First-principles data

Q: What does DFT-LDA give for ZrS2O6 (space group P-3m1)?
A: The cell volume is 122.6 Å³ and the number of formula units Z is 1.

Q: What does r2SCAN meta-GGA give for barium trititanate (space group P21/m)?
A: The cell volume is 277.9 Å³, the number of atoms in the cell is 22 and the volume per atom is 12.63 Å³.

Task: estimate the HSEsol result for the Ni-Pt-Cu-Ga compound Ni5PtCu4Ga2 (space group C2/m) (remark: doubtful: it relaxed to a cell whose proportions differ from the given one's by over 8%).
Answer: cell volume (Z = 2) 275.6 Å³ and volume per atom 11.48 Å³

Q: What does r²SCAN+rVV10 give for the Ba-Sn-Bi compound Ba2Sn4Bi5 (space group C2/m)?
A: The cell volume (22 atoms) is 761.6 Å³.

Task: estimate the GAM result for Pb2Mg2S3Se (space group Cmm2).
Answer: cell volume 491.7 Å³, number of formula units Z 2 and volume per atom 30.73 Å³

Task: estimate the HSE06+D3 result for C10H12As2O4 (space group P-1).
Answer: cell volume (Z = 1) 314.8 Å³

Q: What does PBE+D3 give for In3PAs2 (space group P63mc)?
A: The cell volume (Z = 2) is 338.5 Å³ and the volume per atom is 28.21 Å³.

Task: estimate the r²SCAN+rVV10 result for bismuthinite (Bi2S3) (space group Pnma).
Answer: cell volume 501.8 Å³ and number of formula units Z 4

Task: estimate the DFT-LDA result for the Rh-Ni-Al compound RhNiAl2 (space group P4/mmm).
Answer: cell volume 48.66 Å³ and number of formula units Z 1

Q: What does HISS give for AgTe2S (space group Cm)?
A: The cell volume is 215.6 Å³ and the number of atoms in the cell is 8.

Task: estimate the r2SCAN meta-GGA result for indium gallium arsenide (In3Ga2As5) (space group C2).
Answer: cell volume (20 atoms) 520.7 Å³

Q: What does PET-OMat-S (machine-learned potential) give for NiPdSi (space group Amm2)?
A: The cell volume is 233.8 Å³ and the number of formula units Z is 6.